{"formula": "TiRh₂", "sg": "No. 12", "xc": "MACE-MPA-0 (machine-learned potential)", "conventional cell volume [Å³]": 174.6, "number of formula units Z": 4}
{"formula": "Pb5GeO8", "sg": "P-1", "xc": "r²SCAN+rVV10", "unit cell volume (14 atoms) [Å³]": 222.9}
{"formula": "potassium trichloride", "sg": "No. 166", "xc": "PBEsol", "unit cell volume (hexagonal axes) [Å³]": 461.3, "number of atoms in the cell": 12}
{"formula": "KLaO₂", "sg": "No. 129", "xc": "HSE06", "conventional cell volume [Å³]": 180.0, "number of atoms in the cell": 8}
{"formula": "Y₁₁Ru₄In₉", "sg": "No. 65", "xc": "r2SCAN", "cell volume (48 atoms) [Å³]": 1158}
{"formula": "sodium lanthanum tungstate", "sg": "No. 82", "xc": "r2SCAN", "cell volume V [Å³]": 332.6, "number of formula units Z": 2, "volume per atom [Å³]": 13.86}
{"formula": "Mg₅PdCd₄Si₁₀P₂₀", "sg": "No. 82", "xc": "r2SCAN", "volume of the unit cell [Å³]": 1658, "number of atoms in the cell": 80}
{"formula": "Na2Ag2ThS4", "sg": "C2/m", "xc": "PBEsol", "cell volume V (Z = 2) [Å³]": 398.5}
{"formula": "CsLiSO", "sg": "No. 156", "xc": "AM05", "unit cell volume (8 atoms) [Å³]": 204.6}
{"formula": "ordered CdSe₀.₅Te₀.₅", "sg": "No. 160", "xc": "PET-OMAD-S (machine-learned potential)", "unit cell volume (hexagonal axes) [Å³]": 373.4, "number of atoms in the cell": 12}
{"formula": "Ta4VW", "sg": "C2/m", "xc": "PET-OMAD-S (machine-learned potential)", "cell volume V (Z = 2) [Å³]": 199.0}
{"formula": "RuGa₂", "sg": "No. 139", "xc": "r²SCAN+rVV10", "unit cell volume [Å³]": 83.04, "number of formula units Z": 2}
{"formula": "InHfS₄Cl", "sg": "No. 59", "xc": "r²SCAN+rVV10", "unit-cell volume (14 atoms) [Å³]": 321.0}
{"formula": "Ga₅Ge₂", "sg": "No. 62", "xc": "r2SCAN", "unit cell volume [Å³]": 1368, "number of formula units Z": 8}
{"formula": "WOsIr", "sg": "No. 62", "xc": "PBE", "unit cell volume (Z = 4) [Å³]": 179.2}
{"formula": "V₆CrMo₄In", "sg": "No. 44", "xc": "r2SCAN", "volume of the conventional unit cell [Å³]": 344.7, "number of atoms in the cell": 24, "volume per atom [Å³]": 14.36}
{"formula": "YbPt₃B₂", "sg": "No. 191", "xc": "PBEsol", "remark": "doubtful: two programs disagree under PBEsol", "cell volume V (Z = 1) [Å³]": 83.26}
{"formula": "Ti₃AsS₃", "sg": "No. 176", "xc": "r2SCAN", "volume of the unit cell [Å³]": 280.4, "number of atoms in the cell": 14}
{"formula": "CrRuZn₂", "sg": "No. 99", "xc": "r2SCAN", "volume of the conventional unit cell (Z = 1) [Å³]": 53.92}
{"formula": "SrMg₂AuGa", "sg": "No. 107", "xc": "SOGGA11", "volume of the unit cell [Å³]": 255.7, "number of formula units Z": 2}
{"formula": "Ba₂Mn₂Sb₂O", "sg": "No. 194", "xc": "PBEsol", "unit cell volume (Z = 2) [Å³]": 367.2, "volume per atom [Å³]": 26.23}
{"formula": "Sc₈Ru₆CoRh", "sg": "No. 65", "xc": "r2SCAN", "unit-cell volume [Å³]": 519.2, "number of formula units Z": 2}
{"formula": "SnSi₂", "sg": "No. 156", "xc": "PET-OMat-S (machine-learned potential)", "cell volume (12 atoms) [Å³]": 300.6}
{"formula": "Ir₂Pt₄InSn", "sg": "No. 123", "xc": "PBEsol", "cell volume (8 atoms) [Å³]": 125.6, "volume per atom [Å³]": 15.70}
{"formula": "galena (PbS)", "sg": "Fm-3m", "xc": "HSE06", "volume of the conventional unit cell [Å³]": 212.6, "number of atoms in the cell": 8}
{"formula": "Li₄P₂Se₆", "sg": "No. 12", "xc": "r²SCAN+rVV10", "conventional cell volume [Å³]": 508.6, "number of atoms in the cell": 24}
{"formula": "FePdCu₂", "sg": "No. 119", "xc": "MACE-MPA-0 (machine-learned potential)", "unit cell volume (Z = 2) [Å³]": 104.2, "volume per atom [Å³]": 13.03}
{"formula": "mercurous nitrate", "sg": "No. 160", "xc": "MACE-MPA-0 (machine-learned potential)", "remark": "doubtful: it relaxed to a cell whose proportions differ from the given one's by over 8%", "cell volume (hexagonal axes, Z = 3) [Å³]": 273.5}
{"formula": "Mg₂Cu₃O₅", "sg": "No. 44", "xc": "LDA", "volume of the conventional unit cell (Z = 2) [Å³]": 224.1}
{"formula": "Sc₂Si₂S₇", "sg": "No. 5", "xc": "r2SCAN", "unit-cell volume (22 atoms) [Å³]": 487.1}
{"formula": "Cd3Nd", "sg": "Fm-3m", "xc": "PBEsol+U", "remark": "not the ground state", "unit-cell volume (Z = 4) [Å³]": 386.8}
{"formula": "W₂MoSi₆", "sg": "No. 21", "xc": "r2SCAN", "cell volume V [Å³]": 240.2, "number of formula units Z": 2}